We ran r²SCAN, quasi-harmonic to first order, at constant pressure, with the electrons' part, if any on Sr-åkermanite (Sr2MgSi2O7) (P-421m) and found that its heat capacity at constant pressure at 300 K by r2SCAN is 212 J/(mol K).